{"formula": "LiCuO", "sg": "I4/mmm, no. 139", "xc": "GW (G0W0 from r²SCAN)", "spectral weight of the quasiparticle peak at the VBM": 0.69, "Z_CBM": 0.78}